First-principles data

r2SCAN+rVV10 run on SiO₂(01-11) (P3₂21)/CdSnP₂(110) (I-42d) interface finished: shortest interatomic distance across the interface = 1.65 Å
phonons alone in r2SCAN, at 300 K run on Na₂BaO in P4/nmm, spin-orbit: if heavy finished: r2SCAN electron-phonon resistivity at 300 K, SOC-corrected where applicable = 8.60 μΩ-cm, r2SCAN electron mean free path at 300 K, including any spin-orbit correction = 31.1 nm
r2SCAN meta-GGA run on NiRhPt in I4mm finished: electric field gradient asymmetry η at the nickel nucleus = 0.00, main component Vzz of the EFG tensor at Rh = -0.67 ×10²¹ V/m², electric field gradient asymmetry η at the rhodium nucleus = 0.00
r2SCAN meta-GGA run on Cs₅AuI₄ in I4/mmm finished: min. optical phonon freq. at Γ (imag. as negative) = 11.06 cm^-1, mean high-frequency relative permittivity = 2.766, n_avg (long-wavelength limit, mean over directions) = 1.663, signed birefringence (nε − nω) = -0.003
LAK run on L12 FeNi3 in Pm-3m finished: magnetic moment = 1.4 μB/atom; vs experiment: saturation moment per atom 1.22 μB (single crystal, 300 K, atomically ordered, volume magnetization)
r2SCAN+D3(BJ)-ATM run on ordered Rb₀.₅Cs₀.₅Au₂P in I-4m2 (remark: doubtful) finished: mean high-frequency relative permittivity = 8.598, n_avg (long-wavelength limit, mean over directions) = 2.932
r2SCAN meta-GGA run on TaVRe2 in Fm-3m, (211) surface finished: γ_surf = 3.6 J/m^2
r2SCAN meta-GGA run on BaCu2O3 in Cmmm, at 600 K finished: median group speed of heat-carrying modes in the direction of poorest heat conduction = 1.8 km s⁻¹, median phonon lifetime (heat-carrying modes, minimum-κ direction) = 4.2 ps